Computed values

InB5Sb6 [P3m1] by DFT-r2SCAN -> cell volume (Z = 1) 252.4 Å³
SnZrSe<sub>2</sub>Te<sub>2</sub> [No. 10] by DFT (LDA) -> volume of the conventional unit cell 168.9 Å³, number of formula units Z 1
Ru<sub>5</sub>V [No. 65] by DFT-r2SCAN -> unit cell volume 162.9 Å³, number of atoms in the cell 12
ordered Ta<sub>1.5</sub>Nb<sub>0.5</sub>Ru<sub>3</sub> [No. 38] by DFT-r2SCAN -> unit cell volume (20 atoms) 312.4 Å³